{"compound": "GeS", "space_group": "Fddd", "method": "r²SCAN", "unit-cell volume [Å³]": 689.0, "number of atoms in the cell": 32, "volume per atom [Å³]": 21.53}
{"compound": "SnOS", "space_group": "P213", "method": "MACE-MPA-0+D3(BJ) (machine-learned potential)", "cell volume [Å³]": 185.5, "number of formula units Z": 4}
{"compound": "pyrite PdSe2", "method": "PBEsol", "conventional cell volume [Å³]": 233.0, "number of formula units Z": 4}
{"compound": "ZnO", "space_group": "Pm-3m", "method": "rigid-ion Morse (force field)", "unit cell volume [Å³]": 17.19, "number of atoms in the cell": 2}
{"compound": "LaRuN2", "space_group": "P3121", "method": "PBEsol", "volume of the conventional unit cell [Å³]": 176.2, "number of atoms in the cell": 12}
{"compound": "Pt2Cu3", "space_group": "P42/m", "method": "r²SCAN", "volume of the conventional unit cell (Z = 2) [Å³]": 131.0}
{"compound": "Ba2CaSn2N2", "space_group": "P21/m", "method": "r²SCAN", "volume of the unit cell [Å³]": 378.7, "number of atoms in the cell": 14, "volume per atom [Å³]": 27.05}
{"compound": "MnCo3", "space_group": "P2/m", "method": "MEAM (force field)", "cell volume V [Å³]": 44.75, "number of atoms in the cell": 4}
{"compound": "CsHf3Bi5", "space_group": "P6/mmm", "method": "r²SCAN", "volume of the unit cell (9 atoms) [Å³]": 307.4}
{"compound": "Sr3PBr3", "space_group": "Pm-3m", "method": "r²SCAN+rVV10", "cell volume V (7 atoms) [Å³]": 234.2, "volume per atom [Å³]": 33.45}
{"compound": "rocksalt YN", "method": "HSE06", "cell volume [Å³]": 116.0, "number of formula units Z": 4}
{"compound": "Ca2AsI", "space_group": "R-3m", "method": "PBEsol", "unit-cell volume (hexagonal axes, Z = 3) [Å³]": 357.7}